r²SCAN+D3(BJ) predicts that monoclinic Y$_2$In$_2$Se$_5$S [Cm] ([001] axis strained uniaxially by -1.5%) has a min. optical phonon freq. at Γ (imag. as negative) of 28.52 cm^-1.

r²SCAN+D3(BJ) predicts that rhombohedral Hf$_3$S$_2$SeTe$_3$ [R3] (-2% (0001) biaxial strain) has a min. optical phonon freq. at Γ (imag. as negative) of 65.72 cm^-1.

HSE predicts that tetragonal CrRh [P4/mmm] has a min. optical phonon freq. at Γ (imag. as negative) of 160.8 cm^-1.

optPBE-vdW gives cubic Fr$_2$MoAgCl$_6$ [Fm-3m] (lattice fixed to that of Fr$_2$MoAgBr$_6$) a min. optical phonon freq. at Γ (imag. as negative) of -28.39 cm^-1.

r²SCAN gives orthorhombic Co$_2$NiCuAl$_4$ [Pmm2] a min. optical phonon freq. at Γ (imag. as negative) of 72.15 cm^-1.

BEEF-vdW predicts that cubic NaMgSb [F-43m] has a min. optical phonon freq. at Γ (imag. as negative) of 161.1 cm^-1.

DFT-LDA gives InGe2Te3 [P-3m1] a min. optical phonon freq. at Γ (imag. as negative) of 53.62 cm^-1.

GGA-PBEsol gives Mo4InC2As [P-6m2] a min. optical phonon freq. at Γ (imag. as negative) of 63.10 cm^-1, a phonon resistivity ρ$_{ph}$ perpendicular to c at room temperature of 35.91 μΩ-cm, a phonon-limited resistivity along the c axis at room temperature of 158.6 μΩ-cm, an electron-phonon coupling constant λ of 0.891 and an electron mean free path λ (300 K) of 2.298 nm.